Crystal	Symmetry	Theory	Remark	Magnetic moment per formula unit [μB]
Lu4Ba3O9	#146	r²SCAN	-	0.00
BaB8O6	C2/m	r²SCAN	-	0.00
Pr2O2Se	#164	r²SCAN	4f moments left out	0.00
Be3MgO4	#31	r²SCAN	-	0.00
ZrHf3N3	#217	r²SCAN	-	0.48
FeCuLa2O6	#14	r2SCAN+U	-	3.0
Mn2ZnSe4	#227	r²SCAN	-	8.00
AlMoB MAB phase	#63	r²SCAN	-	0.00